First-principles data

According to HSE06, TaVO4 (space group I41md) has a phonon MFP at 50% of cumulative κL at room temperature from the HSE06 Boltzmann transport equation of 74.0 nm, a 4ph share of the total scattering rate of heat-carrying phonons at room temperature (HSE06 phonon BTE) of 5.3 % and an increase in lattice thermal conductivity on isotopic purification at room temperature (HSE06) of 0.04 %.